DFT results

crystal, symmetry, case, functional, remark, result
NdAlGe2O7, "P21/c, No. 14", -, DFT (r2SCAN), -, mean atoms-in-molecules (AIM) charge on Nd 2.31 e; mean atoms-in-molecules (AIM) charge on Al 2.59 e; mean atoms-in-molecules (AIM) charge on Ge 2.49 e; mean atoms-in-molecules (AIM) charge on O -1.41 e
LaCo3Si2, "P6/mmm, No. 191", -, DFT (r2SCAN), -, Co NQCC (absolute value) 25.7 MHz; highest nuclear quadrupole resonance frequency of cobalt 5.21 MHz; electric field gradient Vzz at Si -2.66 ×10²¹ V/m²; silicon electric field gradient (EFG) asymmetry parameter 0.00
Sn2PbSi, "P3m1, No. 156", at p = 1.5 GPa, DFT-PBEsol, -, density of electronic states g(E) within roughly 0.2 eV on either side of the Fermi level 0.203 states/eV per atom
C15H12O2, "P21, No. 4", -, r²SCAN+rVV10, -, C 2p electron count per atom (filled states) 2.8; occupied C 2p band centre relative to the VBM -4.33 eV; H 1s electron count per atom (filled states) 0.7; occupied H 1s band centre relative to the VBM -5.14 eV; O 2p electron count per atom (filled states) 4.4; occupied O 2p band centre relative to the VBM -4.12 eV
Ba4B2O6BrCl, "P3m1, No. 156", -, hybrid DFT (HSE06), doubtful: it includes the strain energy of another functional's geometry, formation energy from the elements -2.87 eV/atom
BiAlSbO6, P-31c, -, DFT (r2SCAN), has imaginary modes; without LO-TO splitting, ω_max(Γ) 671 cm^-1
ordered Cd0.5Zn0.5Te, "I-42d, No. 122", -, r²SCAN+rVV10, -, "max. principal κL (300 K, BTE, r2SCAN) 5.53 W m-1 K-1"
C-type lutetium disilicate, -, "N-for-O substitution (N_O), Wyckoff position 2c at (0, 0, 0.5)", r²SCAN with HSE06 band edges, -, emission FWHM at 300 K for electron capture in charge state 0 0.80 eV
PbPa2NpO8, "I-4m2, No. 119", -, DFT (r2SCAN), -, electron band mass 4.60 m_0
AlSnF7, Imma, -, DFT (r2SCAN), -, net magnetization 0.00 μ_B/atom
SnGe3S2Se2, "R3m, No. 160", -, PET-OMat-S (machine-learned potential), without LO-TO splitting, ω_max(Γ) 260 cm^-1
CI2OS, "P21/c, No. 14", -, HSE06+D3(BJ), doubtful, electron band mass 0.98 m_0